Computed values

According to r2SCAN, Al4Ga2Ag3 (space group P-1) has a reflectance (450 nm) of 76 %, a reflectance (550 nm) of 78 %, a reflectance (633 nm) of 80 % and a reflectance (650 nm) of 80 %.

At the r2SCAN+U level, BeV2O4 (space group I41/a) shows a bulk modulus of 201 GPa.

At the LDA level, NbTa2N3 (space group P-62c) shows a formation energy of -1.6 eV per atom.

At the r2SCAN+rVV10 with HSE06 band edges level, Cmcm BaPd(010) on C2/c Y2GeO5(20-1) (remark: this method failed a lab check: a barrier's change between two metals on one substrate) shows an electron barrier of 0.85 eV and a hole barrier of 5.02 eV.